Calculated properties

Formula, Space group, Case, measured, Method, Remark, Result
monoclinic KAl3Si3O12H2, "Cc, monoclinic", -, -, r²SCAN, -, average Bader volume of K 20.1 Å^3; average Bader volume of Al 3.3 Å^3; average Bader volume of H 2.4 Å^3; average Bader volume of Si 2.7 Å^3; average Bader volume of O 15.9 Å^3
monoclinic AgLa3O6, "P2/m, monoclinic", V_Ag, -, r2SCAN with HSE06 band edges, -, E(3+/2+) - E_VBM 1.02 eV; E_CBM - E(3+/2+) 1.45 eV; E(0/−) - E_VBM 1.47 eV; E_CBM - E(0/−) 0.99 eV; E(−/3−) - E_VBM 1.68 eV; E_CBM - E(−/3−) 0.79 eV
monoclinic AuAgCu2Pd, "C2/m, monoclinic", -, -, r²SCAN, -, NN Pd–Cu separation 2.61 Å; NN Cu–Ag separation 2.69 Å; NN Cu–Au separation 2.70 Å
monoclinic Ni2VTe3, "P21/m, monoclinic", "2D form, 1L nanosheet", -, HSE03, -, vacuum work function 4.79 eV
rhombohedral Al9Y2Ca, "R-3m, rhombohedral", -, -, revTPSS, -, calculated VBM–CBM gap 0.00 eV
BiOBr (001) (P4/nmm) grown on TiO2 (100) (P42/mnm), -, -, -, r2SCAN+rVV10, -, work of interfacial separation 0.186 J m-2; shortest interfacial contact distance 2.94 Å; potential step due to the interface dipole 0.0680 eV
"amorphous La2O3-Al2O3-ZrO2 (38.7 mol% Al2O3 and 11.3 mol% ZrO2, balance La2O3)", -, -, -, r2SCAN+rVV10, a learned potential made the glass, ε_∞ 3.72; ε_static 21.9
(010)-oriented orthorhombic Os2Mn3Si surface, "Immm, orthorhombic", -, -, r²SCAN, -, vacuum work function 4.72 eV
monoclinic Ir2BaSi9, "C2/c, monoclinic", -, -, r²SCAN, -, elastic constant C46 -7.0 GPa
monoclinic Al4SiO8, "C2/m, monoclinic", -, -, r2SCAN with HSE06 band edges, only lower bounds, p-type pinning level above the valence band edge 1.68 eV; n-type Fermi-level limit below the conduction band edge 2.76 eV
monoclinic Bi3SbS6, "P21/m, monoclinic", -, -, HSE06 with spin-orbit coupling, -, difference between the direct and fundamental band gaps (HSE06+SOC) 0.08 eV; SOC-induced band gap narrowing (HSE06) 0.33 eV
tetragonal ZnPt3Sr2Si4, "P-4m2, tetragonal", -, -, r²SCAN, -, principal EFG component V_zz at the Sr site 2.58 ×10²¹ V/m²; asymmetry parameter η of the Sr EFG tensor 0.71; Sr quadrupolar coupling magnitude 19.0 MHz; maximum strontium nuclear quadrupole resonance (NQR) frequency 3.04 MHz; principal EFG component V_zz at the Zn site -1.72 ×10²¹ V/m²; asymmetry parameter η of the Zn EFG tensor 0.00
triclinic Zn3P2O8, "P-1, triclinic", -, Zn3P2O8 (monoclinic): density = 4 g/cm³ (288 K), r²SCAN, -, energy above the hull (EAH) 14 meV per atom; energy of cohesion 4.73 eV per atom; density 4.41 g/cm^3
MgCdSi2As4, I-4, O on As's site, -, r2SCAN with HSE06 band edges, -, "ZPL position for electron capture by a center of charge 0 0.94 eV; lattice relaxation energy for electron capture by the 0 charge state 0.61 eV; ⟨ħω⟩ (e⁻ capture, initial q = 0) 26 meV; classical barrier height E_b for radiationless electron capture at defect charge 0 0.04 eV"
Fe2Co7Pt3, Cm, -, -, r²SCAN, -, total magnetic moment per atom 1.64 μ_B/atom
tetragonal PdRhFe, "I4mm, tetragonal", -, -, r²SCAN, -, DOS at E_F 0.57 per eV per atom
orthorhombic Sr2SiO4, "Fddd, orthorhombic", -, -, r²SCAN, without LO-TO splitting, highest optical phonon frequency at Γ 902 cm⁻¹
monoclinic Pb7S4Se3, "C2/m, monoclinic", "As_Se (site 2 of 2), substituted fraction x = 1/9", -, HSE, -, calculated E_LUMO − E_HOMO 0.000 eV
hexagonal ZrLu, "P-6m2, hexagonal", -, -, r²SCAN, -, total magnetic moment per atom 0.04 μ_B/atom
cubic Kr, "Fm-3m, cubic", at p = 8 GPa, -, rSCAN, doubtful, hole effective mass m_h* harmonically averaged over directions 0.983 m_e
Sc3Rh2Sn, P4/mmm, -, -, r²SCAN, -, plasma frequency ω_p 3.51 eV; rms Fermi velocity ⟨v_F²⟩^(1/2) 4.85 ×10⁵ m/s; ρλ 21.2 ×10⁻¹⁶ Ω m²; plasma frequency along the direction where it is lowest 3.31 eV; largest principal plasma frequency 3.87 eV; ρ × λ (best axis) 18.6 ×10⁻¹⁶ Ω m²
cubic LaRa2PO6, "Fm-3m, cubic", -, -, HSE, -, calculated VBM–CBM gap 6.01 eV
monoclinic YP3O9, "P21/m, monoclinic", -, -, r²SCAN, -, K_0 56 GPa
tetragonal GaCoGe, "P4/nmm, tetragonal", -, -, r²SCAN, -, elastic constant C11 221 GPa; elastic constant C12 66.4 GPa; elastic constant C13 81.2 GPa; elastic constant C33 311 GPa; elastic constant C44 85.3 GPa; elastic constant C66 65.1 GPa